Calculated properties

amorphous Si59Ba28Mg13 oxide by r2SCAN+rVV10 (remark: a learned potential made the glass) -> constant-volume specific heat (harmonic approximation, 500 K) 0.639 J/g·K, constant-volume specific heat (harmonic approximation, 600 K) 0.672 J/g·K
non-crystalline Al-Si-Bi-O (cation ratio Al:Si:Bi = 67:18:15) by r2SCAN+rVV10 (remark: a learned potential made the glass) -> constant-volume specific heat (harmonic approximation, 500 K) 0.676 J/g·K, constant-volume specific heat (harmonic approximation, 600 K) 0.711 J/g·K
amorphous iron-nickel-boron (65 at.% Fe, 11 at.% Ni and 24 at.% B) by r²SCAN (remark: a learned potential made the glass) -> constant-volume specific heat (harmonic approximation, 100 K) 0.232 J/g·K, constant-volume specific heat (harmonic approximation, 150 K) 0.335 J/g·K, constant-volume specific heat (harmonic approximation, 200 K) 0.400 J/g·K, constant-volume specific heat (harmonic approximation, 250 K) 0.441 J/g·K, constant-volume specific heat (harmonic approximation, 300 K) 0.468 J/g·K, constant-volume specific heat (harmonic approximation, 400 K) 0.500 J/g·K
amorphous C53Si47 at 2.746 g/cm³ by r2SCAN+rVV10 (remark: a learned potential made the glass) -> constant-volume specific heat (harmonic approximation, 500 K) 1.03 J/g·K, constant-volume specific heat (harmonic approximation, 600 K) 1.09 J/g·K
non-crystalline Si₀.₁₆₉C₀.₇₅₃N₀.₀₇₈:H (23 at.% H, ρ = 2.253 g/cm³) by r2SCAN+rVV10 (remark: a learned potential made the glass) -> constant-volume specific heat (harmonic approximation, 100 K) 0.179 J/g·K, constant-volume specific heat (harmonic approximation, 150 K) 0.344 J/g·K, constant-volume specific heat (harmonic approximation, 200 K) 0.513 J/g·K, constant-volume specific heat (harmonic approximation, 250 K) 0.677 J/g·K, constant-volume specific heat (harmonic approximation, 300 K) 0.830 J/g·K, constant-volume specific heat (harmonic approximation, 400 K) 1.09 J/g·K
non-crystalline tin-antimony-selenium (9 at.% Sn, 16 at.% Sb and 75 at.% Se) by r2SCAN+rVV10 (remark: a learned potential made the glass) -> constant-volume specific heat (harmonic approximation, 500 K) 0.275 J/g·K, constant-volume specific heat (harmonic approximation, 600 K) 0.276 J/g·K
non-crystalline Ga-Hf-O (cation ratio Ga:Hf = 50:50) by r2SCAN+rVV10 (remark: a learned potential made the glass) -> constant-volume specific heat (harmonic approximation, 500 K) 0.401 J/g·K, constant-volume specific heat (harmonic approximation, 600 K) 0.415 J/g·K
non-crystalline Si₁₈.₈La₉Zr₈.₃O₅₆.₂N₇.₇ by r2SCAN+rVV10 (remark: a learned potential made the glass) -> constant-volume specific heat (harmonic approximation, 500 K) 0.592 J/g·K, constant-volume specific heat (harmonic approximation, 600 K) 0.621 J/g·K
non-crystalline Si₃₂.₄Al₉.₁O₁₈.₇N₃₉.₈ by r2SCAN+rVV10 (remark: a learned potential made the glass) -> constant-volume specific heat (harmonic approximation, 100 K) 0.184 J/g·K, constant-volume specific heat (harmonic approximation, 150 K) 0.340 J/g·K, constant-volume specific heat (harmonic approximation, 200 K) 0.483 J/g·K, constant-volume specific heat (harmonic approximation, 250 K) 0.607 J/g·K, constant-volume specific heat (harmonic approximation, 300 K) 0.711 J/g·K, constant-volume specific heat (harmonic approximation, 400 K) 0.866 J/g·K
amorphous iron-zirconium-cobalt (68 at.% Fe, 20 at.% Zr and 12 at.% Co) by r²SCAN (remark: a learned potential made the glass) -> constant-volume specific heat (harmonic approximation, 100 K) 0.231 J/g·K, constant-volume specific heat (harmonic approximation, 150 K) 0.303 J/g·K, constant-volume specific heat (harmonic approximation, 200 K) 0.338 J/g·K, constant-volume specific heat (harmonic approximation, 250 K) 0.356 J/g·K, constant-volume specific heat (harmonic approximation, 300 K) 0.367 J/g·K, constant-volume specific heat (harmonic approximation, 400 K) 0.378 J/g·K
non-crystalline selenium by r2SCAN+rVV10 (remark: a learned potential made the glass) -> constant-volume specific heat (harmonic approximation, 500 K) 0.311 J/g·K, constant-volume specific heat (harmonic approximation, 600 K) 0.312 J/g·K
non-crystalline germanium-silicon-tellurium-selenium (12 at.% Ge, 21 at.% Si, 38 at.% Te and 29 at.% Se) by r2SCAN+rVV10 (remark: a learned potential made the glass) -> constant-volume specific heat (harmonic approximation, 500 K) 0.281 J/g·K, constant-volume specific heat (harmonic approximation, 600 K) 0.284 J/g·K
non-crystalline Al-doped HfO₂ (10 cation % Al) by r2SCAN+rVV10 (remark: a learned potential made the glass) -> constant-volume specific heat (harmonic approximation, 500 K) 0.336 J/g·K, constant-volume specific heat (harmonic approximation, 600 K) 0.347 J/g·K
non-crystalline C:H (11 at.% H, ρ = 3.221 g/cm³) by r2SCAN+rVV10 (remark: a learned potential made the glass; the glass is under strong stress) -> constant-volume specific heat (harmonic approximation, 100 K) 0.0403 J/g·K, constant-volume specific heat (harmonic approximation, 150 K) 0.131 J/g·K, constant-volume specific heat (harmonic approximation, 200 K) 0.269 J/g·K, constant-volume specific heat (harmonic approximation, 250 K) 0.435 J/g·K, constant-volume specific heat (harmonic approximation, 300 K) 0.612 J/g·K, constant-volume specific heat (harmonic approximation, 400 K) 0.949 J/g·K